DFT results

compound & space group & system & theory & remark & vacuum work function [eV] \\
\hline
orthorhombic Zr$_{4}$GaC$_{2}$ (zirconium gallium carbide) & Cmcm & (130) face & PBEsol & - & 3.81 \\
orthorhombic Nb$_{4}$V$_{2}$Si$_{5}$ (niobium vanadium silicide) & Ibam & (110) face & r2SCAN & - & 4.97 \\
tetragonal NbAu intermetallic & P4/nmm & (101) face & r2SCAN & - & 4.17 \\
trigonal AuCu$_{5}$Sn$_{6}$ intermetallic & P$\bar{3}$1m & (11$\bar{2}$0) face, 10.8 Å slab & r2SCAN & - & 4.46 \\
cubic protactinium mononitride (PaN) & Fm$\bar{3}$m & (100) face & PBEsol & - & 2.37 \\
tetragonal FeRhAl$_{2}$ intermetallic & P4/nmm & (111) face & r2SCAN & - & 4.76 \\
rhombohedral Li$_{3}$In$_{2}$ intermetallic & R$\bar{3}$m & (10$\bar{1}$1) face, Li-terminated, with In, Li and In beneath & r2SCAN & - & 3.32 \\
orthorhombic Ba$_{7}$TeSe$_{5}$ & Cmcm & (001) face, BaTe-terminated, with Ba beneath & r2SCAN+rVV10 & - & 2.32 \\
CoPt$_{2}$Cu intermetallic & - & (110) slab, approximately 8 Å thick, with Ir on the outermost Co sites & LDA & - & 5.67 \\
Hf2Ni4ZnAl & P-3m1 & (10-10) surface, 10.5 Å film & SG4 & - & 3.77 \\
rhombohedral MnNi$_{4}$Ga$_{3}$ intermetallic & R$\bar{3}$m & (10$\bar{1}$1) face, terminated by a half-occupied layer of Ga, with Ni and Mn beneath & r2SCAN & - & 4.29 \\
YZrN2 & P4/mmm & (110) surface, 9.4 Å film & TM & doubtful & 1.90 \\
NbNiGe & I4/mmm & (001) surface, 19.3 Å film & HSE06 & - & 3.29 \\
monoclinic AuAsTe & C2/m & (001) face, 19.7 Å slab & HSE06 & - & 4.56 \\
FeSi-type ZrSb & - & (110) face & r2SCAN+rVV10 & - & 4.54 \\
monoclinic Ca$_{2}$PtAu intermetallic & P2$_{1}$/m & (100) face, 10.8 Å slab & r2SCAN & - & 2.51 \\